First-principles data

C2 Co4 Fe1 Ru1 Sc2 (I4/mmm, No. 139) by LAK (remark: another spin order may be lower) => net moment per formula unit 6.27 μB
InAlSiS4 (I222) by r2SCAN meta-GGA => total spin moment 0.00 μB/formula unit
OsMo17N36 (osmium molybdenum nitride) (Cm, No. 8) by r2SCAN meta-GGA => magnetic moment 0.00 μB/formula unit
MgMnNi2N (P4/mmm) by vdW-DF2 (remark: another spin order may be lower) => magnetic moment per formula unit 1.97 μB
intermetallic Li2TlPb (Fm-3m, No. 225) by r2SCAN meta-GGA => total spin moment 0.00 μB/formula unit
cubic lead cobalt tungstate by DFT (PBEsol) (remark: another spin order may be lower) => net magnetic moment 3.0 μB/formula unit
CoNiGe (cobalt nickel germanide) (P3m1, No. 156) by DFT (PBEsol) => total spin moment 0.15 μB per formula unit
HfTi5GaBiH2 (P4/mmm) by DFT (PBEsol) => total spin moment per formula unit 0.00 μB
EuSiSb2 (P3m1) by DFT (PBEsol) (remark: another spin order may be lower) => magnetic moment per formula unit 7.80 μB
RbMoBr3 (rubidium molybdenum bromide) (C2/c, No. 15) by r2SCAN+U+rVV10 => total magnetic moment per formula unit 0.00 μB
KZnSb (P213) by r2SCAN meta-GGA => net moment 0.00 μB per formula unit
MgS (F-43m) by r2SCANh => total magnetic moment 0.00 μB/formula unit